Calculated properties

DFT (r2SCAN) gives CsC₄O₃N₂H₄I [P-1] an ε_inf of 2.63, a vibrational part of the static dielectric constant of 2.01, a refractive index n of 1.62, a birefringence Δn of 0.172, a sub-bandgap reflectance of 0.056 and a high-frequency polarizability α∞ of 20.0 Å³ per formula unit. r2SCAN+rVV10 gives Al₇As₄PS₃ [Pmc2₁] a mean atomic volume of 22.4 A^3/atom. MACE-MPA-0+D3(BJ) (machine-learned potential) gives NaTaOCl4 [C2] (-0.8% biaxial strain in the (100) plane) a lowest zone-center optical phonon frequency (negative if imaginary) of -48.99 cm^-1. r2SCAN+SOC gives the silver indium tin sulfide AgInSnS₄ [Imma] (remark: The undoped crystal's own electrons and holes change the coefficient by 10 μV/K or more up to 10¹⁹ per cm³ at 900 K, and the second set's often at heavier doping and lower temperature too. Those values hang on the gap, and on giving electrons and holes the same relaxation time. r2SCAN usually makes a gap too narrow. HSE06 gives these bands a gap of 1.45 eV) a σ/τ (undoped, 600 K) of 0.0013 ×10¹⁸ per Ω m s and a σ/τ (undoped, 900 K) of 0.046 ×10¹⁸ per Ω m s. r2SCAN+rVV10 predicts that amorphous Si67C33 at 2.352 g/cm³ (remark: a learned potential made the glass) has a minimum thermal conductivity κ_min at 300 K from the Cahill model of 1.2 W/mK, a high-T Cahill-Watson-Pohl minimum thermal conductivity of 1.6 W/mK, a P-wave velocity VP of 8.04 km/s and a transverse speed of sound of 5.12 km/s. r2SCAN+U predicts that the vanadium oxide V₆O₁₃ [Fmmm] has a V–O nearest-neighbor distance of 1.64 Å. r2SCAN with HSE06 band edges gives a native tellurium interstitial in BaTe₄O₉ [C2/c] (at the allowed chemical potentials that minimize its formation energy) (remark: further charges may be stable) an energy of formation for net charge -2 with the electron chemical potential at the VBM of 8.15 eV, an energy of formation for net charge -3 with the electron chemical potential at the VBM of 12.09 eV and an energy of formation for net charge -4 with the electron chemical potential at the VBM of 15.27 eV. r2SCAN+rVV10 gives a CdS(100) [F-43m]/BaO₂(001) [I4/mmm] stack a work of separation (WoS) of 0.46 J m⁻², a minimum atom–atom distance between film and substrate of 2.41 Å and an interfacial dipole shift of 0.83 eV. DFT (r2SCAN) gives Nd2HfS5 [Pnma] an average frequency weighted by the Nd partial VDOS of 113 cm^-1, an average frequency weighted by the Hf partial VDOS of 116 cm^-1 and an average frequency weighted by the S partial VDOS of 245 cm^-1. DFT (PBEsol) predicts that Ca2Mg3Cu2 [C2/m] has a N(E) within ~0.2 eV of EF of 0.490 states/eV per atom. r2SCAN+SOC gives the magnesium chromium oxide Mg₂Cr₂O₇ [P-1] a spin-only saturation magnetization μ₀M_s of 0.18 T. DFT (LDA) predicts that MnCo4Pd4 [I4/mmm] has a total magnetic moment per atom of 1.26 Bohr magnetons per atom. DFT (r2SCAN) gives intermetallic Ag₂Sn₂Bi [P4/mbm] an Ag 4d projected DOS at the Fermi level (states/eV per Ag atom) of 0.066, a Sn 5s projected DOS at the Fermi level (states/eV per Sn atom) of 0.088, a Sn 5p projected DOS at the Fermi level (states/eV per Sn atom) of 0.56, a Bi 6s projected DOS at the Fermi level (states/eV per Bi atom) of 0.037 and a Bi 6p projected DOS at the Fermi level (states/eV per Bi atom) of 0.56. DFT (r2SCAN) predicts that Y₆PtAs₂S₃ [C2/m] has an Y 4d electron count per atom (filled states) of 2.0, a Pt 5d electron count per atom (filled states) of 9.0, an EF-referenced center of mass of the occupied Pt 5d partial DOS of -3.65 eV, an As 4s electron count per atom (filled states) of 1.5, an EF-referenced center of mass of the occupied As 4s partial DOS of -11.24 eV and an As 4p electron count per atom (filled states) of 3.9. DFT (r2SCAN) gives the barium manganese sulfide BaMnS₃ [C2/c] a mh* along b of 0.82 m_0, a hole effective mass at 12° from the a axis of 1.1 m_0 and a hole effective mass at 12° from the normal to the ab plane of 2.9 m_0. r2SCAN+rVV10 predicts that an YGa₂(11-20) [P6/mmm]/ZrTe₅(010) [Cmcm] stack has a work of separation (WoS) of 0.76 J m⁻², a minimum atom–atom distance between film and substrate of 2.67 Å and a contact potential difference Φ(film) − Φ(substrate) of -0.31 eV. DFT (r2SCAN) gives the (001) surface plane of scandium nickel carbide Sc₃NiC₄ [Immm] (terminated by Sc over 2 C) a mean of the two principal surface stresses (tension positive) of 2.8 N/m. r2SCAN with HSE06 band edges gives O vacancy in BaSi4O9 [P321] (site 6g at 0.11 0.79 0.33) a PL FWHM (300 K, hole capture, initial charge -1) of 0.83 eV. DFT (r2SCAN) gives the strontium zirconium phosphide SrZrP₂ [R-3m] a r2SCAN BTE mean free path Λ50 at 50% thermal conductivity accumulation at 600 K of 13.0 nm and a four-phonon contribution to the total scattering rate of heat-carrying phonons at 600 K (BTE, r2SCAN) of 11.0 %. DFT (r2SCAN) gives CdTa(BF₄)F₆ [P2₁/c] an electron DOS effective mass of 18 m_0, an electron effective density of states (Nc) at 300 K of 2e+21 per cm³, an energy separation between the two lowest conduction bands of 0.00 eV, an effective hole mass of 35 m_0, a density of states effective mass of holes of 16 m_0 and an effective DOS Nv (T = 300 K) of 1.6e+21 per cm³. HSE06+SOC gives conduction electrons in NH₄In(HPO₃)₂ [P6₃mc] a peak relaxation-time-normalized power factor at 300 K with S at least 100 μV K⁻¹ in absolute value of 4.3 ×10¹⁰ W/(m K² s). DFT (r2SCAN) gives orthorhombic PrScO₃ an average Pr Bader charge of 2.19 e, an average Sc Bader charge of 2.07 e and an average O Bader charge of -1.42 e. TASK gives the (100) surface plane of alpha-Mg₂C₃ (15.8 Å thick) a calculated Eg of 2.55 eV. DFT (r2SCAN) gives a neutral gold vacancy in intermetallic Hf₂Au [I4/mmm] (Au-rich limit) a ΔEf without atomic relaxation of 2.42 eV.